Computed values

- cubic Sr<sub>3</sub>IrO<sub>6</sub> [Fm-3m]: r2SCAN-L unit cell volume (40 atoms) 612.5 Å³
- Au3Cu5 [Cmmm]: PET-MAD-S 1.6 (machine-learned potential) unit cell volume (Z = 2) 222.6 Å³
- tetragonal Cd<sub>2</sub>ScGe [P4/mmm]: LDA unit cell volume (4 atoms) 75.41 Å³
- orthorhombic ordered AlP<sub>0.75</sub>As<sub>0.25</sub> [Amm2]: GFN1-xTB (tight binding) unit cell volume 342.8 Å³, number of atoms in the cell 16
- tetragonal YNiZnSi<sub>2</sub> [I-4m2]: MACE-MPA-0 (machine-learned potential) unit cell volume (10 atoms) 160.5 Å³
- orthorhombic Sc<sub>6</sub>Ru<sub>5</sub>As [Immm]: r²SCAN unit cell volume (24 atoms) 399.1 Å³
- cubic NaBiO<sub>3</sub> [Fd-3m]: r²SCAN unit cell volume 1238 Å³, number of atoms in the cell 80
- cubic TbCd<sub>2</sub>Ga [Fm-3m]: MACE-MPA-0 (machine-learned potential) unit cell volume 364.4 Å³, number of formula units Z 4
- tetragonal Fe<sub>2</sub>Ru<sub>3</sub>RhSn<sub>2</sub> [I-42d]: r²SCAN unit cell volume (Z = 4) 474.9 Å³, volume per atom 14.84 Å³
- D1a WNi<sub>4</sub>: PBEsol unit cell volume 112.7 Å³, number of formula units Z 2
- NaCl: LDA unit cell volume 164.0 Å³, number of atoms in the cell 8
- tetragonal CuAl<sub>4</sub> [I4/mmm]: r²SCAN unit cell volume 148.3 Å³, number of atoms in the cell 10
- Ge8H19AlCl2N2 [P21]: LDA unit cell volume (64 atoms) 881.0 Å³
- rhombohedral Ba<sub>2</sub>LaSbO<sub>6</sub> [R-3]: PET-OMat-S (machine-learned potential) unit cell volume (hexagonal axes, Z = 3) 498.1 Å³
- MnP-type PtGe: r²SCAN unit cell volume 131.4 Å³, number of formula units Z 4
- V3Ru [Immm]: r²SCAN unit cell volume 105.3 Å³, number of formula units Z 2, volume per atom 13.16 Å³
- rhombohedral In<sub>3</sub>AlN<sub>4</sub> [R3m]: HSE06 unit cell volume (hexagonal axes) 340.0 Å³, number of formula units Z 3
- Dy2O3 [P-3m1]: PBEsol unit cell volume 66.16 Å³, number of atoms in the cell 5
- trigonal Rb<sub>4</sub>Hf<sub>5</sub>O<sub>12</sub> [P-3m1]: HSEsol unit cell volume 301.3 Å³, number of atoms in the cell 21
- Sc2HfPd [P4/mmm]: MACE-MPA-0 (machine-learned potential) unit cell volume 81.73 Å³, number of formula units Z 1, volume per atom 20.43 Å³
- tetragonal Rb<sub>4</sub>HfTe<sub>4</sub> [I-42m]: HSE06 unit cell volume 1092 Å³, number of formula units Z 2, volume per atom 60.65 Å³
- triclinic HgGa<sub>2</sub>S<sub>4</sub> [P1]: PBEsol unit cell volume (14 atoms) 306.8 Å³, volume per atom 21.91 Å³
- trigonal ordered Ba<sub>0.5</sub>Sr<sub>0.5</sub>RhO<sub>3</sub> [P3m1]: r2SCAN-L unit cell volume 140.7 Å³, number of atoms in the cell 10, volume per atom 14.07 Å³
- orthorhombic Fe<sub>6</sub>Co<sub>5</sub>Ni [Cmmm]: EAM (force field) unit cell volume 273.5 Å³, number of formula units Z 2, volume per atom 11.40 Å³
- hexagonal Be [P6<sub>3</sub>/mmc]: rSCAN unit cell volume 15.92 Å³, number of atoms in the cell 2
- cubic ordered Si<sub>0.625</sub>Ge<sub>0.375</sub> [P-43m]: PBEsol unit cell volume 167.5 Å³, number of atoms in the cell 8
- orthorhombic ordered MoS<sub>1.5</sub>Se<sub>0.5</sub> [Pmm2]: GFN1-xTB (tight binding) (remark: doubtful: it relaxed to a cell whose proportions differ from the given one's by over 8%) unit cell volume (12 atoms) 221.5 Å³, volume per atom 18.46 Å³
- orthorhombic LiAlGeO<sub>4</sub> [Imma]: r²SCAN unit cell volume 260.7 Å³, number of formula units Z 4
- rhombohedral PbCd<sub>4</sub>SeTe<sub>4</sub> [R3m]: PBEsol unit cell volume (hexagonal axes) 1051 Å³, number of atoms in the cell 30
- Rb2Hg3S4 [Ibam]: r2SCAN+rVV10 unit cell volume (36 atoms) 981.4 Å³
- monoclinic GeWSSe<sub>3</sub> [Pm]: r2SCAN+rVV10 unit cell volume (6 atoms) 133.8 Å³, volume per atom 22.30 Å³
- ScHf10N12 [P3m1]: r²SCAN unit cell volume 270.9 Å³, number of atoms in the cell 23